Simulation summary

* V2W3O14 [P21/m]: r²SCAN+U cell volume 995.6 Å³, number of formula units Z 4, volume per atom 13.10 Å³
* NbWReS₆ [P1, no. 1]: HSE06+D3 cell volume (9 atoms) 152.1 Å³
* Ga₂NP [P3m1, no. 156]: PBE cell volume 64.56 Å³, number of formula units Z 1
* ErMo₃ [P2₁/m, no. 11]: r2SCAN cell volume (80 atoms) 1524 Å³
* OsGa₂ [Fddd, no. 70]: r2SCAN cell volume (24 atoms) 339.1 Å³
* cubic NbC: r2SCAN cell volume (Z = 4) 91.59 Å³
* Zr₅Sn₅O₁₄ [P1, no. 1]: r²SCAN+U+rVV10 cell volume 360.5 Å³, number of atoms in the cell 24
* RbGeCl₃ [P2₁/m, no. 11]: rev-vdW-DF2 cell volume (10 atoms) 303.9 Å³
* Ir₅Ni [P4/mmm, no. 123]: optPBE-vdW cell volume 84.83 Å³, number of formula units Z 1
* CrNi₆Sn [P4/mmm, no. 123]: r2SCAN cell volume 94.11 Å³, number of atoms in the cell 8
* WMoS2Se2 [Pm]: GFN1-xTB (tight binding) cell volume (12 atoms) 218.8 Å³, volume per atom 18.23 Å³
* Ga₄As₃N [Pm3̄m, no. 221]: LDA cell volume 131.0 Å³, number of formula units Z 1, volume per atom 16.37 Å³
* LiCuZnSiS₄ [I4̄, no. 82]: HSE06 cell volume 301.9 Å³, number of formula units Z 2
* Ga₂Hf₂O₇ [C2/m, no. 12]: HSE06 cell volume (22 atoms) 275.3 Å³
* Cu₃Sb₂ [P4/nmm, no. 129]: r²SCAN+rVV10 cell volume 179.5 Å³, number of formula units Z 2, volume per atom 17.95 Å³
* In₄BAs₅ [R3m, no. 160]: r²SCAN+rVV10 cell volume (hexagonal axes, Z = 3) 760.2 Å³